Calculated properties

According to PET-MAD-S 1.6 (machine-learned potential), As2Ru2SeTe (P-1, triclinic) has a cell volume per atom of 19 A^3/atom. At the DFT-r2SCAN level, CsRbMgSn (Amm2) shows a cell volume per atom of 46 A^3/atom. At the r²SCAN with HSE06 band edges level, interstitial H in MgGa2O4 (P4122) (in the growth that favours it most) shows a charge-state +1 formation energy (EF at the VB maximum) of -1.58 eV and a charge-state -1 formation energy (EF at the VB maximum) of 6.96 eV. At the r²SCAN shifted to the HSE06 gap level, CoRbS3Zr (P21/m, monoclinic) shows a calculated energy difference ΔE (absorption onset minus band gap) of 0.12 eV, a direct optical absorption onset E_onset at 10 μm⁻¹ of 1.84 eV, an absorption coefficient at 589 nm from direct transitions of 5.8 per μm and an ideal PCE at 0.5 μm absorber thickness (direct transitions only) of 28.3 %. According to HSE06+BSE, O3SrZr (R3c, rhombohedral) has an Eb^exc of the direct-exciton ground state of 0.591 eV and a 589 nm refractive index with excitonic contributions included of 2.115. At the DFT-r2SCAN level, TmPt2B (P6222) shows a real part of the dielectric constant at a wavelength of 633 nm of 5.9 and an ε2 at 633 nm of 17. At the PET-OMat-S (machine-learned potential) level, Ag2HgSc3 (P4/mmm, tetragonal) shows a frequency of the lowest Γ-point optical mode (negative values denote imaginary frequencies) of 61.17 cm^-1. According to DFT-HSE06, the (110) surface of BaGd2O4 (Fd-3m) (ending in half a plane of Gd over O, from the bulk band edges) has a CBM depth below vacuum of -0.5 eV. At the DFT-HSE06 level, half-Heusler BiLuNi (F-43m, cubic) shows a calculated band gap of 0.2 eV. At the DFT-r2SCAN level, MoO36W11 (Pmmm, orthorhombic) (remark: has imaginary modes) shows a most negative vibrational frequency of the lattice of -403 cm^-1 and a maximum phonon frequency of 1043 cm^-1. According to r²SCAN+rVV10 with HSE06 band edges, Im-3m Mo(110) on P42/mnm MgF2(100) (remark: this method failed a lab check: a barrier's change between two metals on one substrate) has a φBn of 2.79 eV and a φBp of 6.84 eV. According to DFT-r2SCAN, Fe3MgRh4 (Pmmm, orthorhombic) has a mean net atomic charge of Mg from Bader analysis of 1.59 e, a mean net atomic charge of Fe from Bader analysis of 0.67 e and a mean net atomic charge of Rh from Bader analysis of -0.90 e. At the DFT-r2SCAN level, CdS3Zn2 (Cc, monoclinic) shows a formation energy from the elements of -0.9 eV atom⁻¹. At the MACE-MPA-0 (machine-learned potential) level, substitutional Co on the Ni site (6-fold site) in La7Ni16 (Fmm2, orthorhombic) (on 1 of 32 sublattice sites) shows a substitutional energy of 0.5 eV. At the DFT-r2SCAN level, LiVF6 (C2/m) (-1.2% uniaxial strain along [001]) shows an εs of 7. According to HSE06 with spin–orbit coupling, S3Sb4Se3 (P21/m, monoclinic) has a carrier concentration n = p in the undoped material at 900 K of 1.9e+16 cm^-3.